First-principles data

DFT-r2SCAN run on Sc5Zr in Amm2, #38 finished: K0 = 62 GPa
DFT-PBEsol run on Cd2HgSeTe2 in Imm2, #44 finished: K0 = 44 GPa
r²SCAN+rVV10 run on TlIBr in I4/mmm, #139 finished: K0 = 15 GPa
DFT-r2SCAN run on YAu6Ga in C2/m, #12 finished: K0 = 118 GPa
DFT-r2SCAN run on Ti2Nb5Mo4 in C2/m, #12 finished: K0 = 184 GPa
DFT-r2SCAN run on Hf3SiC in Cmcm, #63 finished: K0 = 172 GPa
r²SCAN+rVV10 run on ordered ZnTe0.5Se0.5 in R3m, #160 finished: K0 = 58 GPa
r²SCAN+U run on h-TmMnO3 finished: K0 = 177 GPa
DFT-r2SCAN run on Zr2Ni2In in P4/mbm, #127 finished: K0 = 139 GPa
DFT-r2SCAN run on Mg2Ir2Al in P4/mbm, #127 finished: K0 = 130 GPa
DFT-r2SCAN run on Zr3NiIrAuAl3 in P-6 finished: K0 = 154 GPa
r²SCAN+rVV10 run on BaCuN in P42/mmc finished: K0 = 83 GPa
r²SCAN+rVV10 run on ordered Mg0.25Hg0.75Se in I-42m, #121 finished: K0 = 52 GPa
DFT-PBEsol run on La8Sb3As2S3 in C2/m, #12 finished: K0 = 69 GPa
DFT-r2SCAN run on A-site-ordered perovskite LaCu3Ru4O12 finished: K0 = 234 GPa
DFT-r2SCAN run on MoMn4C2 in C2/c, #15 finished: K0 = 147 GPa